First-principles data

According to PBEsol+DMFT, a (100)-oriented surface of VW [Cmmm] (thickness t = 7.7 Å) has an electronic heat capacity coefficient γ of 13.404 mJ/(mol K²).
At the a learned potential, harmonic, at constant volume, without any electrons' part, on a structure that the potential relaxed and DFT didn't level, Li2PdH6 [Fm-3m] (element: Li) shows a harmonic heat capacity at 298 K by a learned potential of 115.2 J/(mol K).